Simulation summary

Task: estimate the G0W0@r2SCAN result for CaTaO2N (space group Pmc21) (on the r2SCAN structure).
Answer: calculated VBM–CBM gap 2.92 eV
Measurements on CaTaO2N (Pnma) find an optical gap of 2.4 eV (powder, diffuse reflectance onset).

Task: estimate the r2SCAN+U result for Ba2Nd2Co4O11 (space group P2/m) (remark: 4f levels left out).
Answer: calculated VBM–CBM gap 0.00 eV

Q: What does r2SCAN give for NiGa2Se4 (space group P1, #1)?
A: The calculated VBM–CBM gap is 0.79 eV.

Q: What does HSE06 give for CaSb2S4 (space group C2/m)?
A: The calculated VBM–CBM gap is 1.72 eV.

Task: estimate the r2SCAN+rVV10 result for ordered ZrSe0.5Te0.25S1.25 (space group Cm, #8).
Answer: calculated VBM–CBM gap 0.58 eV

Q: What does HSE06 give for CsAgSnBr6 (space group P312)?
A: The calculated VBM–CBM gap is 2.35 eV.

Q: What does sX-LDA give for C4H6I2N2Zn (space group Cmcm, #63) (at a pressure of 1 GPa)?
A: The calculated VBM–CBM gap is 4.59 eV.

Task: estimate the DD-r2SCANH with spin-orbit coupling result for Sr3Sn2O7 (space group Cmcm, #63).
Answer: calculated VBM–CBM gap 5.41 eV

Task: estimate the HSE06 result for Fr2Be3S4 (space group Ibam).
Answer: calculated VBM–CBM gap 3.90 eV

Task: estimate the HSE06 result for ZnSc6Se5 (space group C2/m, #12).
Answer: calculated VBM–CBM gap 0.00 eV

Q: What does optB86b-vdW give for CrWB4 (space group P6/mmm, #191)?
A: The calculated VBM–CBM gap is 0.00 eV.

Q: What does HSE06 give for CsRb2VO4 (space group Pmn21)?
A: The calculated VBM–CBM gap is 4.98 eV.

Task: estimate the HISS result for Cu5Ge (space group Cmmm).
Answer: calculated VBM–CBM gap 0.00 eV

Task: estimate the optB86b-vdW result for RuZrNbN2 (space group R3m, #160) (uniaxial strain ∥ [0001]: -3%, transverse dimensions constant).
Answer: calculated VBM–CBM gap 0.00 eV

Task: estimate the HSE06 result for RbNa2P (space group R3m, #160).
Answer: calculated VBM–CBM gap 0.51 eV

Q: What does r2SCAN give for AuSnBi (space group F-43m, #216)?
A: The calculated VBM–CBM gap is 0.00 eV.